Simulation summary

r2SCAN+U run on Cu₃Ir₄O₁₂ (space group Im3̄, cubic) finished: NN Cu–O separation = 1.93 Å, NN Ir–O separation = 1.98 Å
r2SCAN+rVV10 shifted to the HSE06 gap run on PSe₂ (space group C2/m, monoclinic) finished: refractive index at 589 nm normal to the ab plane = 3.64, refractive index for 589 nm light polarised parallel to the b-axis = 5.07, a-axis refractive index at 589 nm = 5.97
Boltzmann equation in PET-OMat, on a structure that the potential relaxed and DFT didn't run on AlMoO3 (space group R3m), temperature: 300 (remark: without scattering by spins) finished: average κ_L at 300 K (MLIP, BTE) = 52.83 W/mK, maximum directional lattice thermal conductivity κ_lat at T = 300 K (BTE with MLIP force constants) = 60.77 W/mK, lattice thermal conductivity along the least conductive direction at 300 K (BTE, machine-learned potential) = 36.95 W/mK, κ_ph anisotropy ratio (max/min, 300 K, MLFF + BTE) = 1.64, orientation-averaged phonon thermal conductivity at 300 K excluding phonon-isotope scattering (BTE with MLIP force constants) = 56.47 W/mK, κ_lat (a axis, 300 K, MLIP-BTE) = 60.77 W/mK
r2SCAN+rVV10 run on YNbPd₂Se₅ (space group P1̄, triclinic) finished: theoretical density = 6.52 g/cm^3, ΔE vs. competing phases = 102 meV atom⁻¹, cohesive energy = 4.72 eV/atom, DOS at E_F = 0.10 per eV per atom
DFT-r2SCAN run on YScRh₂ (space group Fm3̄m, cubic) finished: ε_2 at 0.5 eV excluding the intraband (Drude) term = 83, ε_2 at 0.75 eV excluding the intraband (Drude) term = 41, ε_2 at 1 eV excluding the intraband (Drude) term = 32, ε_2 at 1.25 eV excluding the intraband (Drude) term = 19, ε_2 at 1.5 eV excluding the intraband (Drude) term = 14, ε_2 at 2 eV excluding the intraband (Drude) term = 9.8
DFT-r2SCAN run on Sr₂Pt₃AgIn₄ (space group P4̄m2, tetragonal) finished: ε_2 at 0.5 eV excluding the intraband (Drude) term = 82, ε_2 at 0.75 eV excluding the intraband (Drude) term = 59, ε_2 at 1 eV excluding the intraband (Drude) term = 33, ε_2 at 1.25 eV excluding the intraband (Drude) term = 25, ε_2 at 1.5 eV excluding the intraband (Drude) term = 16, ε_2 at 2 eV excluding the intraband (Drude) term = 13
DFT-r2SCAN run on Cs₂NaInH₆ (space group Fm3̄m, cubic) finished: number of electrons in occupied 5p states per Cs atom = 6.0, Cs 5p-band center vs. VBM (occupied states) = -7.94 eV, number of electrons in occupied 5s states per In atom = 0.9, In 5s-band center vs. VBM (occupied states) = -5.61 eV, number of electrons in occupied 5p states per In atom = 2.0, In 5p-band center vs. VBM (occupied states) = -2.49 eV
DFT-HSE06 run on Sc2TiSe4 (space group Cmmm), on the lattice of Sc2HfSe4 finished: magnetization M = 0.19 μB per atom
DFT-r2SCAN run on LaRh2Sn (space group Pmmn) finished: unscreened Drude plasma energy = 3.42 eV, minimum unscreened plasma energy over polarizations = 1.38 eV, lowest volume plasmon energy E_p = 11.68 eV, −ε_1/ε_2 at 633 nm = 0.12, α_s (opaque sample) = 42 %, visible transmittance T_vis at a film thickness of 10 nm = 26 %
r2SCAN+rVV10 run on GaSn₂Sb (space group I4̄2d, tetragonal) finished: zz component of the Ga electric-field-gradient tensor in its principal axis system = -0.63 ×10²¹ V/m², Ga quadrupolar asymmetry parameter η_Q = 0.00, absolute value of the nuclear quadrupole coupling constant of gallium = 2.62 MHz, highest NQR transition frequency for Ga = 1.31 MHz, zz component of the Sn electric-field-gradient tensor in its principal axis system = -23.3 ×10²¹ V/m², Sn quadrupolar asymmetry parameter η_Q = 0.56
DFT-r2SCAN run on Sc₂Tl₂SSe₃ (space group P3m1, trigonal) finished: static relative permittivity = 27.1
r2SCAN with HSE06 band edges run on BiRhS (space group P2₁3, cubic), phosphorus-for-sulfur substitution (PS), in the growth that favours it most finished: formation energy with the Fermi level at midgap = 1.00 eV